formula & symmetry & case & theory & remark & result \\
\hline
Rh$_2$AgSe$_4$ & No. 227 & - & DFT (r2SCAN) & - & unscreened plasma energy of the conduction electrons 2.01 eV; ħω of the lowest plasmon 19.50 eV; solar absorptance of an opaque sample 58 %; visible light transmission (VLT) through a 10 nm film 31 %; mean imaginary dielectric constant ε₂ due to interband transitions at wavelengths of 800 to 2500 nm 12 \\
CdGa2In7N9O & P1, No. 1 & - & r2SCAN with the gap of HSE06, with independent particles & - & imaginary part of the film's refractive index at 193 nm 1.13; real part of the film's complex refractive index at 193 nm 2.24 \\
TlSbCl$_4$ & No. 14 & - & r2SCAN+rVV10 & - & electric field gradient V$_{zz}$ at Tl 5.52 ×10²¹ V/m²; Tl-site field-gradient asymmetry parameter 0.80; electric field gradient V$_{zz}$ at Sb -21.1 ×10²¹ V/m²; Sb-site field-gradient asymmetry parameter 0.13; size of the Sb NMR quadrupolar coupling C$_Q$ 277 MHz; position of the highest-frequency peak in the antimony NQR spectrum 82.7 MHz \\
Si$_2$CN$_4$(100)/GaAsO$_4$(01$\bar{1}$2) interface & - & - & r2SCAN+rVV10 & - & interfacial work of separation 2.27 J/m^2; shortest film–substrate distance 1.57 angstrom; interface dipole -0.843 eV \\
Bi$_3$As & No. 160 & - & r2SCAN+rVV10 & - & enthalpy of formation 0.01 eV per atom \\
CuGeO$_3$ & No. 148 & - & DFT (r2SCAN) & - & rms displacement of Cu along c at 298 K 0.081 angstrom; rms displacement of Cu perpendicular to c at 298 K 0.093 angstrom; rms displacement of Ge along c at 298 K 0.081 angstrom; rms displacement of Ge perpendicular to c at 298 K 0.084 angstrom; rms displacement of O along c at 298 K 0.099 angstrom; rms displacement of O perpendicular to c at 298 K 0.114 angstrom \\
ZnNi$_2$MnN & No. 123 & - & DFT (r2SCAN) & - & electric field gradient V$_{zz}$ at N -2.49 ×10²¹ V/m²; N-site field-gradient asymmetry parameter 0.00; size of the N NMR quadrupolar coupling C$_Q$ 1.23 MHz; position of the highest-frequency peak in the nitrogen NQR spectrum 0.924 MHz \\
CH$_5$NTeZn & No. 61 & - & r2SCAN+rVV10 & - & average partial charge on nitrogen by Bader partitioning -1.16 e; average partial charge on hydrogen by Bader partitioning 0.17 e; average partial charge on zinc by Bader partitioning 0.72 e; average partial charge on carbon by Bader partitioning 0.31 e; average partial charge on tellurium by Bader partitioning -0.75 e \\
PtFe$_7$N$_2$ & No. 225 & - & DFT (r2SCAN) & - & Im ε$_{inter}$ at ħω = 0.5 eV 47; Im ε$_{inter}$ at ħω = 0.75 eV 45; Im ε$_{inter}$ at ħω = 1 eV 41; Im ε$_{inter}$ at ħω = 1.25 eV 28; Im ε$_{inter}$ at ħω = 1.5 eV 21; Im ε$_{inter}$ at ħω = 2 eV 20 \\
a-HfO$_2$/Ti$_3$La interface & - & - & r2SCAN with HSE06 band edges & a learned potential made the glass; doubtful & Schottky barrier Φ$_p$ 4.53 eV \\
Zn$_2$NbHf$_3$ & No. 123 & - & DFT (r2SCAN) & - & avg. Bader vol. (Hf) 17.2 Å³; avg. Bader vol. (Nb) 21.3 Å³; avg. Bader vol. (Zn) 19.4 Å³ \\
Hf2ZrNi4Bi2Sb2 & I-42m & - & DFT (r2SCAN) & - & avg. Bader vol. (Hf) 15.0 Å³; avg. Bader vol. (Zr) 14.8 Å³; avg. Bader vol. (Ni) 16.6 Å³; avg. Bader vol. (Bi) 28.0 Å³; avg. Bader vol. (Sb) 29.2 Å³ \\
CsFe2S3 & Cmcm & - & r2SCAN+rVV10 & - & K$_0$ 21 GPa \\
SnHf$_2$Ba$_3$O$_9$ & No. 164 & - & PET-OMAD-S (machine-learned potential) & - & lowest ω$_{opt}$(Γ) (< 0 if imaginary) 88.72 cm-1; lattice thermal conductivity at 300 K, averaged over x, y and z 5.579 W m⁻¹ K⁻¹; 300 K lattice thermal conductivity (LTC) transverse to the c axis 5.691 W m⁻¹ K⁻¹; c-axis lattice thermal conductivity at 300 K 5.356 W m⁻¹ K⁻¹; average lattice thermal conductivity of the isotopically pure crystal at 300 K 5.600 W m⁻¹ K⁻¹ \\
Sr$_3$Li$_4$Si$_2$N$_6$ & No. 12 & holes & HSE06 + spin-orbit coupling & - & Seebeck coefficient at 300 K and a carrier concentration of 1e+18 cm⁻³ 579 uV/K; Seebeck coefficient at 300 K and a carrier concentration of 1e+19 cm⁻³ 381 uV/K; Seebeck coefficient at 300 K and a carrier concentration of 1e+20 cm⁻³ 188 uV/K; Seebeck coefficient at 300 K and a carrier concentration of 1e+21 cm⁻³ 45 uV/K \\
LaRu$_2$(111)/LiO(0001) interface & - & - & r2SCAN+rVV10 & - & shortest film–substrate distance 1.78 angstrom; interface dipole -0.14 eV \\
NiHg$_2$CuO$_4$ (110) & No. 13 & - & DFT (r2SCAN) & - & specific surface energy 0.42 J/m^2 \\
Al$_6$CoFeCr$_4$ & No. 38 & - & PET-OMat-S (machine-learned potential) & not the ground state; without LO-TO splitting & highest-frequency Γ mode without LO–TO splitting 375 cm-1 \\
VYO$_4$ (112) & No. 63 & terminated by O over O & DFT (r2SCAN) & - & perpendicular relaxation of the outermost oxygen atoms away from the slab's central plane -0.33 angstrom \\
ZnPt$_8$Y$_3$ & No. 160 & - & DFT (r2SCAN) & - & ρ × λ (worst axis) 19.5 ×10⁻¹⁶ Ω m² \\
Zn$_x$Mg$_{1-x}$Se (x = 0.8125)/ZnSe$_{1-x}$Te$_x$ (x = 0.1875) interface, pseudomorphic on GaAs(001) & - & - & HSE06 + spin-orbit coupling & - & conduction band offset (ZnSe$_{0.8125}$Te$_{0.1875}$ relative to Zn$_{0.8125}$Mg$_{0.1875}$Se) 0.038 eV; valence band offset (Zn$_{0.8125}$Mg$_{0.1875}$Se relative to ZnSe$_{0.8125}$Te$_{0.1875}$) -0.522 eV; theoretical energy gap of Zn$_{0.8125}$Mg$_{0.1875}$Se 2.490 eV; theoretical energy gap of ZnSe$_{0.8125}$Te$_{0.1875}$ 2.006 eV \\
V$_3$TaTe$_8$ & No. 166 & - & hybrid DFT (HSE06) & - & theoretical energy gap 0.00 eV \\
Al$_2$Pt$_3$Sc$_3$ & No. 193 & - & DFT (r2SCAN) & - & unscreened plasma energy of the conduction electrons 3.58 eV; ħω of the lowest plasmon 14.49 eV; −ε$_1$/ε$_2$ at 633 nm 0.16; solar absorptance of an opaque sample 42 %; visible light transmission (VLT) through a 10 nm film 31 %; width of the hyperbolic frequency range 0.00 eV \\
Ga$_2$AgCuY$_2$ & No. 156 & - & DFT (r2SCAN) & - & ε$_1$ at 633 nm -6.7; imaginary permittivity ε″ at 633 nm 15 \\
Cu$_3$Mg & No. 221 & - & DFT (r2SCAN) & - & Im ε$_{inter}$ at ħω = 3 eV 10; Im ε$_{inter}$ at ħω = 5 eV 4.7 \\
FeCm$_2$SbO$_7$ & No. 74 & - & r2SCAN+U & - & E$_{hull}$ 1 meV atom⁻¹; mass per unit volume 9.18 g/cm3; net magnetic moment 0.00 μB per formula unit; ΔE$_f$ with SOC -2.625 eV per atom \\
α-quartz SiO2 & P3221 & Sn on Si's site next to interstitial F & hybrid DFT (HSE06) & Sn_Si–F_i can rearrange into a lower defect; F_i can rearrange into a lower defect & pairing energy (neutral defects, energy released on pairing) 0.50 eV \\
Ir$_8$Ni$_2$Co & No. 12 & - & DFT (r2SCAN) & - & theoretical energy gap 0.00 eV \\
Y$_2$O$_2$Te & No. 139 & - & DFT (r2SCAN) & - & K$_0$ 86 GPa \\
Bi$_2$Sr$_2$O$_2$S$_3$ & No. 12 & Sn replacing Bi ($\mathrm{Sn_{Bi}}$), optimal growth conditions for forming the defect & r2SCAN with HSE06 band edges & - & E$_{form}$ (E$_F$ at midgap) 0.91 eV \\
ordered Hg$_{0.25}$Cd$_{0.75}$Cl$_2$ & No. 166 & - & r2SCAN+rVV10 & - & d$_{NN}$(Cd–Cl) 2.64 angstrom; d$_{NN}$(Hg–Cl) 2.68 angstrom \\
PdSi$_3$P$_2$ & No. 1 & holes & HSE06 + spin-orbit coupling & - & largest ratio of power factor to scattering time at 300 K 13 ×10¹⁰ W/(m K² s); largest ratio of power factor to scattering time at 600 K 32 ×10¹⁰ W/(m K² s); largest ratio of power factor to scattering time at 900 K 53 ×10¹⁰ W/(m K² s) \\